DFT results

| Formula | Symmetry | Method | Result |
|---|---|---|---|
| Sn$_{4}$Ta$_{4}$TeSe$_{3}$ | I4mm | BEEF-vdW | unit-cell volume 593.7 Å³; number of formula units Z 2; volume per atom 24.74 Å³ |
| Ag$_{2}$SiSe$_{3}$ | C2/c | PET-OMat-S (machine-learned potential) | unit-cell volume 623.4 Å³; number of formula units Z 4 |
| manganous oxide | Pm$\bar{3}$n | r2SCAN+U | unit-cell volume (12 atoms) 195.8 Å³; volume per atom 16.32 Å³ |
| TiSnPtS6 | R3 | LDA | unit-cell volume (hexagonal axes) 525.7 Å³; number of atoms in the cell 27 |
| hexagonal InGaO3 | P63/mmc | rev-vdW-DF2 | unit-cell volume (Z = 2) 117.8 Å³ |
| RbAg3I6 | Cmmm | PET-MAD-S 1.6 (machine-learned potential) | unit-cell volume (20 atoms) 761.1 Å³ |
| ZrGe3Si2N8 | R-3m | r2SCAN | unit-cell volume (hexagonal axes) 422.3 Å³; number of formula units Z 3 |
| Mo4AgB4Sb | I-42m | r2SCAN | unit-cell volume (40 atoms) 516.4 Å³; volume per atom 12.91 Å³ |
| Hf$_{3}$Pt$_{2}$S$_{7}$Se$_{3}$ | P3m1 | PET-MAD-S 1.6+D3(BJ) (machine-learned potential) | unit-cell volume (15 atoms) 322.2 Å³ |
| KIn$_{2}$PaCl$_{8}$ | P2/m | r2SCAN+rVV10 | unit-cell volume (12 atoms) 394.0 Å³ |
| BaMgAg$_{2}$Al | Imm2 | PBEsol | unit-cell volume (10 atoms) 241.9 Å³ |
| A15 niobium-three-tin | Pm$\bar{3}$n | PBE | unit-cell volume (8 atoms) 150.3 Å³; volume per atom 18.79 Å³ |
| ZrV$_{2}$N | P4/nmm | vdW-DF2 | unit-cell volume 110.6 Å³; number of atoms in the cell 8 |
| Nb2PbC | P63/mmc | revTPSS | unit-cell volume (8 atoms) 131.0 Å³ |
| Ca$_{2}$Ga$_{2}$SiO$_{6}$(OH)$_{2}$ | I$\bar{4}$2m | r2SCAN+rVV10 | unit-cell volume 703.2 Å³; number of atoms in the cell 60 |
| SnCd6Se5Te2 | R3m | PBEsol | unit-cell volume (hexagonal axes, Z = 3) 1294 Å³ |